Computed values

Calculations on Sr4In2Ag6Sn3Ge5 (Fmm2) with hybrid DFT (HSE06) yield a calculated band gap of 0.00 eV.
Calculations on SrCo2SbF8 (P-1) with r2SCAN+U (remark: has imaginary modes) yield a largest imaginary phonon frequency of -218 1/cm.
Calculations on SnIn₄ZrMg₂ (I4/mmm) with DFT (r2SCAN) yield a Zr 4d projected DOS at the Fermi level (states/eV per Zr atom) of 1.24, an In 5s projected DOS at the Fermi level (states/eV per In atom) of 0.090, an In 5p projected DOS at the Fermi level (states/eV per In atom) of 0.37, a Sn 5s projected DOS at the Fermi level (states/eV per Sn atom) of 0.11 and a Sn 5p projected DOS at the Fermi level (states/eV per Sn atom) of 0.47.
Calculations on VYbO₃ (P1̄) with r2SCAN+U yield an average interband contribution to Im(ε) in the 800–2500 nm range of 5.1.
With SevenNet-l3i5 (machine-learned potential), we obtain for a Ga-on-In substitution (Ga_{In}) (site 3 of 3) in In₅Sc₃ (Cmmm) (substituted fraction x = 1/20) a substitution energy of -0.14 eV.
Calculations on a neutral F interstitial in RuAgBi2O6 (R3) (30-atom cell) with DFT (r2SCAN) yield a largest atomic shift in the host crystal of 1.141 Å.
Calculations on MoPt5 (Cmmm) with SevenNet-0 (machine-learned potential) yield a Voigt–Reuss–Hill shear modulus of 50.96 GPa, a modulus of elasticity (Hill average) of 142.8 GPa, a Poisson's ratio (Hill) of 0.401, a v_L (polycrystal) of 4.041 km s⁻¹, a transverse wave speed c_T in a polycrystalline solid of 1.642 km s⁻¹ and a Debye temperature from elastic constants of 221.1 K.
Calculations on CuCoSc (Imma) with r2SCAN + SOC yield a MAE/V of 0.47 MJ/m³, a magnetic anisotropy ΔE of 0.12 meV per magnetic atom, a μ₀H_a of 5.1 T, a κ (magnetic hardness) of 3.30, a theoretical limit of the magnetic energy product (BH)_max of 11 kJ/m³ and a spin magnetization μ₀M of 0.23 T.
Calculations on LiPu2Cl8 (C2/m) with hybrid DFT (HSE06) yield a calculated band gap in one spin channel of 4.56 eV.
Calculations on the complex formed by a Be-on-In substitution and a C-on-P substitution (Be_{In}–C_{P}) in InP with hybrid DFT (HSE06) (remark: Be_In–C_P(+3) has rearranged away from the named sites) yield a net magnetic moment of the defect with charge +3 of 1 μB.
Calculations on ThMoB4 (Cmmm) with DFT (r2SCAN) yield an absolute value of the spin moment μ_S at the Mo site (SOC included) of 0.22 μB and a total spin moment M_spin with spin–orbit coupling (SOC) of 0.37 μB per formula unit.
Calculations on a cubic BaF₂(111)/hexagonal WN(0001) junction with r2SCAN+rVV10 (remark: an idealized interface; this method failed its lab check) yield an inverse interfacial capacitance density in the optical limit of -1.9 m²/F and an EOT increase with ions held fixed of -0.7 Å.
Calculations on Al₁₀Rh₂Y (Cmcm) with DFT (r2SCAN) yield a bulk modulus of 121 GPa.
With hybrid DFT (HSE06), we obtain for TiU₂Tl₂S₆ (C2/m) a calculated band gap of 0.66 eV.
Calculations on CaAsP₂ (P1̄) (temperature: 600 K) with DFT (r2SCAN) yield a lattice thermal conductivity along the a axis within a single 100 nm grain of 1.9 W/mK, an intragrain lattice thermal conductivity along b for a grain size of 100 nm of 1.2 W/mK and a κ_L along c in a single 100 nm grain of 1.9 W/mK.
With DFT (PBEsol), we obtain for zinc blende AlN (sheared by +3% between the [110] and [001] axes) a directionally averaged hole effective mass (harmonic mean) of 0.687 mₑ, a strain-induced change in total energy of 5.315 meV/atom and a shear stress component of 5.411 GPa.
Calculations on cubic ScSe(100) on an orthorhombic GeSe(100) substrate with r2SCAN+rVV10 with HSE06 band edges (remark: this method failed a lab check: a barrier's change between two metals on one substrate) yield an n-type Schottky barrier of 0.24 eV and a p-type Schottky barrier of 1.09 eV.
With DFT (r2SCAN), we obtain for Al₂Zn₄Y₃ (C2/m) a formation enthalpy of -0.49 eV per atom.
With DFT (PBEsol), we obtain for Y₂Mg₂O₅ (P6₃/mmc) a bulk modulus of 126 GPa.
With r2SCAN+rVV10 with HSE06 band edges, we obtain for rock-salt ThP(100) on a tetragonal CdZnTe₂(001) [zincblende (100)] substrate (remark: this method failed a lab check: a barrier's change between two metals on one substrate) an n-type Schottky barrier of 0.36 eV and a p-type Schottky barrier of 1.16 eV.
With DFT (PBEsol), we obtain for InYS₂ (R3̄m) a formation enthalpy of -1.44 eV per atom.
With DFT (r2SCAN), we obtain for RhSc₂Ge₂ (P4/mbm) a ρλ product along the least favorable axis of 22.3 ×10⁻¹⁶ Ω m².
Calculations on Bi₂SrBa₂ (P4/mbm) with r2SCAN+rVV10 yield an EFG V_zz (Ba) of -10.2 ×10²¹ V/m², a Ba quadrupolar asymmetry parameter η_Q of 0.16, a magnitude of the Ba quadrupole coupling constant of 58.4 MHz, a highest Ba NQR frequency of 29.4 MHz, an EFG V_zz (Sr) of 13.9 ×10²¹ V/m² and a Sr quadrupolar asymmetry parameter η_Q of 0.00.
Calculations on AlCrVC (P6₃mc) with DFT (r2SCAN) yield a shortest Cr–C distance of 1.98 Å, a shortest V–C distance of 2.01 Å and a shortest Cr–Al distance of 2.71 Å.
With DFT (LDA), we obtain for a sheet of W3MoS8 (Pm) (1 layer) a surface EA of 4.23 eV.
With DFT (r2SCAN), we obtain for Ag₄TeO₅ (C2/c) an effective mass of holes at 10° to the c-axis of 4.6 mₑ, a m_h* (∥ b) of 5.8 mₑ and a m_h at 10° to the (100) plane normal of 12 mₑ.
With r2SCAN+rVV10, we obtain for Tb₃SiBr₃ (I4₁32) an interband imaginary permittivity ε″ at 0.5 eV of 24, an interband imaginary permittivity ε″ at 0.75 eV of 23, an interband imaginary permittivity ε″ at 1 eV of 13, an interband imaginary permittivity ε″ at 1.25 eV of 8.6, an interband imaginary permittivity ε″ at 1.5 eV of 6.6 and an interband imaginary permittivity ε″ at 2 eV of 5.2.
Calculations on Sn2SeI2 (R-3m) with rev-vdW-DF2 yield a net spin moment of 0.00 μB/atom.
Calculations on AgYSe₂ (C2/m) (biaxial ε_∥ = -1%, (010) plane) with DFT (r2SCAN) yield a total (electronic + ionic) dielectric constant of 13.4.
With DFT (PBEsol), we obtain for ThLi₂K₂S₄ (C2/m) a wavenumber of the lowest-lying optical phonon at the Brillouin zone centre (negative if imaginary) of 70.65 1/cm, a mean high-frequency relative permittivity of 4.482 and a n_∞ (orientational average) of 2.117.
Calculations on Fe₄CrTa₅ (P4/mmm) with DFT (r2SCAN) yield a calculated energy gap including spin-orbit interaction of 0.00 eV.
Calculations on CrZr3S8 (R-3m) (at 300 K) with r2SCAN+rVV10 yield a cubic anharmonicity of the forces at classical thermal amplitudes as a percentage of the harmonic term of 19, a percentage contribution of four-phonon processes to the scattering of heat-carrying phonons of 10 and a percentage contribution of tunneling to thermal conductivity of 3.